Simulation summary

Formula  Space group  Case  Functional  Remark  Result
monoclinic gallia  -  (Mg_Ga + Si_Ga) complex  r²SCAN  -  transition level above valence band (+1/0) -0.08 eV
O16Sr2Zr7  R-3, No. 148  point defect Zr_Sr  r2SCAN with HSE06 band edges  further charges may be stable  transition level above valence band (+2/0) 4.29 eV; transition level below conduction band (+2/0) 1.38 eV
Al2Se2Te  I41md, No. 109  point defect Va_Te  HSE  further charges may be stable  transition level above valence band (+2/0) 0.55 eV; transition level below conduction band (+2/0) 2.74 eV; transition level above valence band (0/-1) 2.49 eV; transition level below conduction band (0/-1) 0.79 eV; transition level above valence band (-1/-2) 2.84 eV; transition level below conduction band (-1/-2) 0.44 eV
silicon  -  (As_Si + P_Si) complex  HSE  -  transition level above valence band (+2/+1) 0.48 eV; transition level below conduction band (+2/+1) 0.67 eV; transition level above valence band (+1/0) 0.73 eV; transition level below conduction band (+1/0) 0.41 eV
Mg4TeSe3  R3m  interstitial Se  r2SCAN+rVV10 with HSE06 band edges  further charges may be stable  transition level above valence band (0/-1) 2.00 eV; transition level below conduction band (0/-1) 0.46 eV; transition level above valence band (-1/-2) 2.04 eV; transition level below conduction band (-1/-2) 0.41 eV
zinc-blende ZnSe  F-43m  Li on Zn's site next to N on Se's site  r²SCAN  the host may rearrange around Li_Zn–N_Se(+1)  transition level above valence band (+1/-1) -0.28 eV
bixbyite yttrium(III) oxide  -  (Al_Y + Ca_Y) complex  r²SCAN  the host may rearrange around Al_Y–Ca_Y(+1)  transition level above valence band (+1/0) 0.28 eV
alpha-quartz SiO2  P3221  Hf on Si's site next to interstitial O  PBE0  Hf_Si–O_i(+1) is lower with its parts further apart  transition level above valence band (+2/+1) 1.55 eV; transition level above valence band (+1/0) 1.82 eV
MgO  Fm-3m  N on O's site next to Na on Mg's site  HSE  -  transition level above valence band (+3/0) 0.81 eV; transition level below conduction band (+3/0) 5.73 eV; transition level above valence band (0/-1) 1.62 eV; transition level below conduction band (0/-1) 4.92 eV; transition level above valence band (-1/-2) 3.51 eV; transition level below conduction band (-1/-2) 3.03 eV
AlK3P2  P-1, No. 2  point defect Si_Al, on the 2i (0.34, 0.61, 0.99) site  r2SCAN+rVV10 with HSE06 band edges  further charges may be stable  transition level above valence band (+1/0) 1.27 eV; transition level below conduction band (+1/0) 0.13 eV
Ca3In2O12Si3 garnet  -  point defect Co_In  HSE  further charges may be stable  transition level above valence band (+1/0) 0.47 eV; transition level below conduction band (+1/0) 5.19 eV; transition level above valence band (0/-1) 2.39 eV; transition level below conduction band (0/-1) 3.28 eV
Te2SeO7  Pmn21  N on O's site, site 4b at 0.16 0.43 0.24  r2SCAN+rVV10 with HSE06 band edges  -  transition level above valence band (+3/+2) 0.90 eV; transition level below conduction band (+3/+2) 3.65 eV
spinel Er2MgSe4  -  point defect Br_Se  r2SCAN+rVV10 with HSE06 band edges  4f levels left out  transition level above valence band (+1/0) 2.15 eV; transition level below conduction band (+1/0) 0.03 eV
DyO2Rb  R-3m, No. 166  point defect Rb_Dy  HSE  further charges may be stable; 4f levels left out  transition level above valence band (-1/-2) 1.19 eV; transition level below conduction band (-1/-2) 3.88 eV
perovskite LaO3Tm  -  point defect H_i  HSE  further charges may be stable; 4f levels left out  transition level above valence band (+1/-1) 3.79 eV; transition level below conduction band (+1/-1) 2.66 eV
Ag2Se3Si  P21/c, No. 14  point defect H_i  HSE  -  transition level above valence band (+1/-1) 0.93 eV; transition level below conduction band (+1/-1) 0.75 eV
GeO8Zr3  I-42m, No. 121  point defect Ge_Zr, Wyckoff position 4d (0, 0.5, 0.25)  HSE  further charges may be stable  transition level above valence band (+3/0) 0.78 eV; transition level below conduction band (+3/0) 4.94 eV; transition level above valence band (0/-2) 4.36 eV; transition level below conduction band (0/-2) 1.36 eV
cubic boron arsenide  -  (Be_B + Be_B) complex  HSE  -  transition level above valence band (0/-1) 0.14 eV; transition level below conduction band (0/-1) 1.69 eV; transition level above valence band (-1/-2) 0.45 eV; transition level below conduction band (-1/-2) 1.38 eV
BeHgS2  I-42d, No. 122  point defect Cl_S  r2SCAN with HSE06 band edges  further charges may be stable  transition level above valence band (+1/-1) 2.30 eV; transition level below conduction band (+1/-1) 0.20 eV
dysprosium oxyfluoride  R-3m, No. 166  point defect Dy_i  DD-RSH-CAM  4f levels left out  transition level above valence band (0/-1) 7.32 eV; transition level below conduction band (0/-1) 1.17 eV
Al7GaO12  R-3, No. 148  point defect Al_i  DD-RSH-CAM  further charges may be stable  transition level above valence band (+1/0) 9.33 eV; transition level below conduction band (+1/0) 0.05 eV
Cd3TeS2  Fdd2  S vacancy, site 8a at 0 0 0.14  r2SCAN+rVV10 with HSE06 band edges  further charges may be stable  transition level above valence band (+2/0) 0.82 eV; transition level below conduction band (+2/0) 0.85 eV
Al5C3N  P63/mmc, No. 194  point defect Va_N  r2SCAN with HSE06 band edges  further charges may be stable  transition level above valence band (+1/0) 2.30 eV; transition level below conduction band (+1/0) 0.02 eV
Bi6GeTe10  R-3m  Te vacancy, site 6c at 0 0 0.18  r2SCAN+rVV10 with HSE06 band edges  further charges may be stable  transition level above valence band (+2/0) 0.30 eV; transition level below conduction band (+2/0) 0.62 eV; transition level above valence band (0/-2) 0.74 eV; transition level below conduction band (0/-2) 0.18 eV